Compound; Space group; Method; Result
K3As2Br6Cl3; P-3m1; r2SCAN+rVV10; "mean Bader charge (K) 0.89 e; mean Bader charge (As) 1.13 e; mean Bader charge (Br) -0.49 e; mean Bader charge (Cl) -0.67 e"
Y2Ru3Ga5; Ibam; r2SCAN; "mean Bader charge (Y) 1.71 e; mean Bader charge (Ru) -0.99 e; mean Bader charge (Ga) -0.09 e"
Ta2NbRh; P42/mmc; r2SCAN; "mean Bader charge (Ta) 0.58 e; mean Bader charge (Nb) 0.67 e; mean Bader charge (Rh) -1.82 e"
Zr2IrCu; P21/m; r2SCAN; "mean Bader charge (Zr) 1.59 e; mean Bader charge (Ir) -2.21 e; mean Bader charge (Cu) -0.96 e"
Al8Co4Sr; I4/mmm; r2SCAN; "mean Bader charge (Sr) 1.18 e; mean Bader charge (Co) -1.84 e; mean Bader charge (Al) 0.77 e"
NpI5; P-1; r2SCAN+rVV10; "mean Bader charge (Np) 1.86 e; mean Bader charge (I) -0.37 e"
ZnCa3ON2; P4/mmm; r2SCAN; "mean Bader charge (Ca) 1.48 e; mean Bader charge (Zn) 0.55 e; mean Bader charge (O) -1.52 e; mean Bader charge (N) -1.74 e"
OsLiNaBr6; P-31c; r2SCAN+rVV10; "mean Bader charge (Na) 0.87 e; mean Bader charge (Li) 0.90 e; mean Bader charge (Os) 1.16 e; mean Bader charge (Br) -0.49 e"
ordered Hf0.5Zr0.5Si; Pmc2_1; r2SCAN; "mean Bader charge (Hf) 1.36 e; mean Bader charge (Zr) 1.35 e; mean Bader charge (Si) -1.35 e"
NpLa3O7; P-1; r2SCAN+U; "mean Bader charge (La) 2.15 e; mean Bader charge (Np) 2.66 e; mean Bader charge (O) -1.30 e"
AgMgCa4; F-43m; r2SCAN; "mean Bader charge (Ca) 1.11 e; mean Bader charge (Mg) -1.80 e; mean Bader charge (Ag) -2.65 e"
In2Rh2Mg3; R-3m; r2SCAN; "mean Bader charge (Mg) 1.53 e; mean Bader charge (Rh) -2.08 e; mean Bader charge (In) -0.22 e"
Ni10TiB3; Fm-3m; r2SCAN; "mean Bader charge (Ti) 1.52 e; mean Bader charge (Ni) -0.06 e; mean Bader charge (B) -0.31 e"
NiLaSi; P2_1/c; r2SCAN; "mean Bader charge (La) 1.40 e; mean Bader charge (Ni) -0.92 e; mean Bader charge (Si) -0.47 e"
Ta4C2SbAs; P-6m2; r2SCAN; "mean Bader charge (Ta) 1.53 e; mean Bader charge (C) -2.01 e; mean Bader charge (Sb) -0.85 e; mean Bader charge (As) -1.23 e"
formicaite (C2H2CaO4); -; r2SCAN+rVV10; "mean Bader charge (Ca) 1.68 e; mean Bader charge (H) 0.08 e; mean Bader charge (C) 1.71 e; mean Bader charge (O) -1.32 e"
ZrNi2Pt; I-4m2; r2SCAN; "mean Bader charge (Zr) 1.71 e; mean Bader charge (Ni) -0.25 e; mean Bader charge (Pt) -1.20 e"
BaScSe3; C2/m; r2SCAN+rVV10; "mean Bader charge (Ba) 1.46 e; mean Bader charge (Sc) 1.78 e; mean Bader charge (Se) -1.08 e"
DyNiSb; F-43m; r2SCAN; "mean Bader charge (Dy) 1.51 e; mean Bader charge (Ni) -0.71 e; mean Bader charge (Sb) -0.81 e"
Li2Fe2NpO6; C2/m; r2SCAN+U; "mean Bader charge (Li) 0.90 e; mean Bader charge (Fe) 1.50 e; mean Bader charge (Np) 2.74 e; mean Bader charge (O) -1.26 e"
Zn2Rh4FeGe; P4/mmm; r2SCAN; "mean Bader charge (Fe) 0.76 e; mean Bader charge (Rh) -0.55 e; mean Bader charge (Zn) 0.48 e; mean Bader charge (Ge) 0.46 e"
IrVGe; P-6m2; r2SCAN; "mean Bader charge (V) 1.16 e; mean Bader charge (Ir) -1.17 e; mean Bader charge (Ge) 0.01 e"
UPd3Fr2S6; Fmmm; r2SCAN+rVV10; "mean Bader charge (Fr) 0.85 e; mean Bader charge (Pd) 0.28 e; mean Bader charge (U) 2.07 e; mean Bader charge (S) -0.77 e"
AgK4Rb3Br8; C2/m; r2SCAN+rVV10; "mean Bader charge (Rb) 0.83 e; mean Bader charge (K) 0.84 e; mean Bader charge (Ag) 0.56 e; mean Bader charge (Br) -0.80 e"